First-principles data

When an isolated Pd impurity in Ge3 Si1 Ti2 [Pmma, #51] is calculated with r²SCAN (remark: it replaces Si), the enthalpy of solution at saturation is -0.05 eV and the ΔV is 0.6 Å³ per solute atom. We ran r²SCAN on dilute O incorporated on the N sublattice in beta-V2N and found that its enthalpy of solution at saturation is 0.49 eV and its ΔV is 0.4 Å³ per solute atom. When a dilute As solute in W5Si3 [I4/mcm] is calculated with r²SCAN (remark: it replaces Si), the enthalpy of solution at saturation is 1.25 eV and the ΔV is 1.9 Å³ per solute atom. We ran r²SCAN on a dilute Sb solute in alpha-Ta5Si3 [I4/mcm] (remark: it replaces Si) and found that its enthalpy of solution at saturation is 0.54 eV and its ΔV is 8.0 Å³ per solute atom. When an isolated Bi impurity in Er1 Mn1 Ni4 [F-43m, #216] is calculated with r²SCAN (remark: it replaces Mn), the enthalpy of solution at saturation is 1.47 eV and the ΔV is 8.4 Å³ per solute atom. We ran r²SCAN on an isolated Si impurity in Al12 Mg17 [I-43m, #217] (remark: it replaces Al) and found that its enthalpy of solution at saturation is 0.81 eV and its ΔV is -3.9 Å³ per solute atom. When dilute N incorporated on the C sublattice in Nb2AlC MAX phase is calculated with r²SCAN, the enthalpy of solution at saturation is 0.90 eV and the ΔV is 0.8 Å³ per solute atom. When an isolated Ir impurity in As2 La1 Ru2 [I4/mmm, #139] is calculated with r²SCAN (remark: it replaces Ru), the enthalpy of solution at saturation is 0.42 eV and the ΔV is 0.0 Å³ per solute atom. We ran r²SCAN on an isolated S impurity in Sn3 Y5 [P6_3/mcm, #193] (remark: it replaces Sn) and found that its enthalpy of solution at saturation is 1.40 eV and its ΔV is -12.8 Å³ per solute atom. We ran r²SCAN on an isolated Sb impurity in Ge3 Si1 Ti4 [P2_1/m, #11] (remark: it replaces Ge) and found that its enthalpy of solution at saturation is 1.21 eV and its ΔV is 8.6 Å³ per solute atom. When an isolated Cr impurity in Ru5 Si3 [Pbam, #55] is calculated with r²SCAN (remark: it replaces Si), the enthalpy of solution at saturation is 0.31 eV and the ΔV is 0.2 Å³ per solute atom. We ran r²SCAN on a dilute Cr solute in cubic perovskite SrNbO3 [Pm-3m] (remark: it replaces Nb) and found that its enthalpy of solution at saturation is 0.18 eV, its ΔV is -7.2 Å³ per solute atom and its μ_solute is 2.3 μB. We ran r²SCAN on a dilute Cu solute in Zr3GaC2 [P63/mmc] (remark: it replaces Ga) and found that its enthalpy of solution at saturation is 1.09 eV and its ΔV is -2.3 Å³ per solute atom. When an isolated Cu impurity in Ba1 In4 [I4/mmm, #139] is calculated with r²SCAN (remark: it replaces In), the enthalpy of solution at saturation is 0.07 eV and the ΔV is -20.1 Å³ per solute atom. We ran r²SCAN on an isolated Se impurity in L10 MnPt (remark: it replaces Pt) and found that its enthalpy of solution at saturation is 2.45 eV and its ΔV is 7.5 Å³ per solute atom. We ran r²SCAN on an isolated Pd impurity in beta1-Cu3Al (remark: it replaces Cu) and found that its enthalpy of solution at saturation is 0.32 eV and its ΔV is 3.7 Å³ per solute atom.